[r2SCAN+rVV10] monoclinic SrBi (C2/m): volume of the unit cell = 292.4 Å³, number of atoms in the cell = 8
[SevenNet-l3i5 (machine-learned potential)] tetragonal TiAlCo2 (P4/mmm): volume of the unit cell (4 atoms) = 48.99 Å³, volume per atom = 12.25 Å³
[MACE-MPA-0 (machine-learned potential)] tetragonal CuPt (P4/mmm): volume of the unit cell = 27.69 Å³, number of formula units Z = 1
[r2SCAN meta-GGA] Pb2SSe (R-3m): volume of the unit cell (hexagonal axes) = 336.5 Å³, number of atoms in the cell = 12
[BLYP] cubic CdZrCu4 (F-43m): volume of the unit cell = 364.5 Å³, number of atoms in the cell = 24
[DFT (PBEsol)] orthorhombic Mg2SnO4 (Cmc21): volume of the unit cell = 299.5 Å³, number of atoms in the cell = 28
[CHGNet 0.3.0 (machine-learned potential)] chalcopyrite AgGaS2 (I-42d): volume of the unit cell = 352.7 Å³, number of formula units Z = 4
[r2SCAN+rVV10] monoclinic BaPbV2O7 (Cc): volume of the unit cell (Z = 4) = 660.4 Å³
[PET-OMAD-S (machine-learned potential)] C4Si (R-3m): volume of the unit cell (hexagonal axes) = 225.5 Å³, number of formula units Z = 6
[r2SCAN+rVV10] beta-BiI (C2/m): volume of the unit cell (16 atoms) = 641.9 Å³
[HSE06 hybrid DFT] orthorhombic Mg2HgZnTe4 (Pmm2): volume of the unit cell = 263.2 Å³, number of formula units Z = 1, volume per atom = 32.90 Å³
[SCAN+rVV10] RaTe (Fm-3m): volume of the unit cell (8 atoms) = 375.5 Å³, volume per atom = 46.94 Å³
[DFT (PBEsol)] rhombohedral ScMgAlO4 (R3m): volume of the unit cell (hexagonal axes) = 225.6 Å³, number of formula units Z = 3, volume per atom = 10.74 Å³
[PET-MAD-S 1.6 (machine-learned potential)] triclinic Ag5AuSn4Sb4 (P-1) (remark: doubtful: the cells may differ in a second way, such as a distortion that only some of them made, so their differences needn't come from the stated change): volume of the unit cell (Z = 1) = 338.2 Å³, volume per atom = 24.15 Å³
[DFT (PBE)] orthorhombic BaSnZr2O6 (Cmcm): volume of the unit cell = 599.3 Å³, number of formula units Z = 4
[r2SCAN meta-GGA] orthorhombic CeRhAs (Pnma): volume of the unit cell = 242.3 Å³, number of formula units Z = 4